Simulation summary

BaNi₃P₃ (space group Pm3̄n, no. 223) / r2SCAN / imaginary part of the dielectric constant due to interband transitions at 3 eV: 3.5 / imaginary part of the dielectric constant due to interband transitions at 5 eV: 8.0
Pt₅Rh (space group P4/mmm, no. 123) / r2SCAN (remark: metallic, and in good metals electrons carry most of the heat) / Wiedemann–Franz electronic thermal conductivity at 300 K: 53 W m-1 K-1 / K/μ: 3.46 / speed of longitudinal sound waves: 4.28 km s⁻¹ / speed of sound (transverse waves): 1.96 km s⁻¹ / average elastic wave velocity v_m: 2.20 km s⁻¹ / T_D: 266 K / minimum lattice thermal conductivity κ_min: 0.75 W m-1 K-1